Computed values

compound  space group  method  field gradient Vzz (Fe) [×10²¹ V/m²]  field gradient's asymmetry (Fe)
Ba3 Fe2 O21 Ta6  C2/c, monoclinic  r²SCAN+U  1.67  0.72